Calculated properties

Calculations on YPdGa in P-62m with r2SCAN meta-GGA yield an E_hull of 29 meV atom⁻¹, a cohesive energy Ec of 4.60 eV atom⁻¹, a DOS at the Fermi level of 0.71 per eV per atom, a bare Sommerfeld coefficient of 5.01 mJ/(mol K²) and a theoretical density of 7.49 g/cm3. With r2SCAN meta-GGA, we obtain for Cu3Ti8Zn in P4/mmm, No. 123 an E_hull of 1 meV atom⁻¹, a cohesive energy Ec of 4.35 eV atom⁻¹, a DOS at the Fermi level of 0.51 per eV per atom, a bare Sommerfeld coefficient of 14.5 mJ/(mol K²) and a theoretical density of 5.73 g/cm3. With r2SCAN meta-GGA, we obtain for Hf3Nb2Ga3 in P63/mcm a phonon entropy Sph(50 K) of 25.6 J/(mol K), a phonon entropy Sph(100 K) of 92.0 J/(mol K), a phonon entropy Sph(200 K) of 200.8 J/(mol K), a phonon entropy Sph(298 K) of 274.4 J/(mol K), a phonon entropy Sph(600 K) of 409.6 J/(mol K) and a phonon entropy Sph(1000 K) of 510.4 J/(mol K). Calculations on B19 NbPt with PBEsol+DMFT yield an electronic specific-heat coefficient γ of 3.912 mJ/(mol K²). Calculations on ordered W0.25Mo0.75 in Pm-3n, No. 223 with r2SCAN, quasi-harmonic to first order, at constant pressure, with the electrons' part, if any yield a Cp(300 K) from r2SCAN of 23.9 J/(mol K). Calculations on As2Ba2Cr3O2 in I4/mmm, No. 139 with r2SCAN meta-GGA yield an isochoric molar heat capacity at 50 K of 59.4 J/(mol K), an isochoric molar heat capacity at 100 K of 128.7 J/(mol K), an isochoric molar heat capacity at 200 K of 186.3 J/(mol K), an isochoric molar heat capacity at 298 K of 204.3 J/(mol K), an isochoric molar heat capacity at 600 K of 218.7 J/(mol K) and an isochoric molar heat capacity at 1000 K of 222.3 J/(mol K). Calculations on Ca3Mo2O7 in I4/mmm with PBEsol+DMFT yield an electronic specific-heat coefficient γ of 19.33 mJ/(mol K²). With r2SCAN meta-GGA, we obtain for BaCrS2 in P4/nmm an E_hull of 14 meV atom⁻¹, a cohesive energy Ec of 4.52 eV atom⁻¹, a DOS at the Fermi level of 0.09 per eV per atom, a bare Sommerfeld coefficient of 0.84 mJ/(mol K²) and a theoretical density of 4.32 g/cm3. With harmonic phonons (r2SCAN+U, with PBEsol+U's Born charges), we obtain for CuLiO2 in Fd-3m, No. 227 a high-to-low edge ratio of the lowest vibrational band gap in r2SCAN with a Hubbard U correction (1 if no gap exists) of 1, a zero-point vibrational energy (ZPVE) calculated with r2SCAN+U of 67.2 meV atom⁻¹, a phonon entropy at 298 K calculated with r²SCAN+U of 63.6 J/(mol K), a harmonic lattice specific heat at T = 298 K at the r²SCAN+U level of 77.2 J/(mol K) and a harmonic volumetric phonon heat capacity ρc_v at 298 K calculated with r²SCAN+U of 3.74 MJ/(m³·K). With PBEsol+DMFT, we obtain for Mo2NiRu in P4/mmm, No. 123 an electronic specific-heat coefficient γ of 7.964 mJ/(mol K²). Calculations on CFeY2 in Immm, No. 71 (+1% biaxial strain in the (001) plane, other dimensions held) with PBEsol+DMFT yield an electronic specific-heat coefficient γ of 14.712 mJ/(mol K²). Calculations on GeIn2PtS5 in P-1, No. 2 with PET-MAD, harmonic, at constant volume, on a structure that the potential relaxed and DFT didn't yield a constant-volume heat capacity CV at 298 K (MLIP, harmonic approximation) of 204.3 J/(mol K).